{"compound": "TaNb4Mn4P4", "space_group": "I4/m, tetragonal", "system": "double counting: fixed, bands: pbesol, kelvin: 600", "method": "PBEsol+DMFT at 600 K with a fixed double counting, paramagnetic", "paramagnet's gap by DMFT [eV]": 0.0, "mass enhancement by DMFT": 1.69, "electronic heat capacity coefficient γ by DMFT, per formula unit [mJ/(mol K²)]": 44.8, "paramagnet's largest lasting local moment along one axis by DMFT [μB]": 0.78, "largest instantaneous local moment along one axis by DMFT [μB]": 2.16}
{"compound": "V2Mo3N6", "space_group": "P63/mcm", "system": "double counting: fixed, bands: r2scan, kelvin: 600", "method": "r²SCAN+DMFT at 600 K with a fixed double counting, paramagnetic", "paramagnet's gap by DMFT [eV]": 0.0}
{"compound": "HfTi7", "space_group": "P-6m2", "system": "double counting: fixed, bands: pbesol, kelvin: 600", "method": "PBEsol+DMFT at 600 K with a fixed double counting, paramagnetic", "paramagnet's gap by DMFT [eV]": 0.0, "mass enhancement by DMFT": 1.19, "electronic heat capacity coefficient γ by DMFT, per formula unit [mJ/(mol K²)]": 21.2, "paramagnet's largest lasting local moment along one axis by DMFT [μB]": 0.16, "largest instantaneous local moment along one axis by DMFT [μB]": 1.68}
{"compound": "Ti3MoN4", "space_group": "Pm-3m, cubic", "method": "r²SCAN+DMFT at 600 K with a fixed double counting, paramagnetic", "paramagnet's gap by DMFT [eV]": 0.0, "mass enhancement by DMFT": 1.23, "electronic heat capacity coefficient γ by DMFT, per formula unit [mJ/(mol K²)]": 12.9, "largest instantaneous local moment along one axis by DMFT [μB]": 1.69, "paramagnet's largest lasting local moment along one axis by DMFT [μB]": 0.28}